Formula, Space group, System, Functional, Result
tetragonal AgSrO2, P4/mmm, -, DFT-r2SCAN, V/N 14.8 Å³ per atom
orthorhombic Sr2NaSbO, Cmcm, -, DFT-r2SCAN, E_f -1.76 eV/atom
tetragonal AgRuTa2, I4/mmm, -, DFT-r2SCAN, lowest ω_opt(Γ) (< 0 if imaginary) 119.3 cm^-1
β-lithium aluminide, Fd-3m, -1% uniaxial strain along [110], PET-OMat-S (machine-learned potential), V/N 15.8 Å³ per atom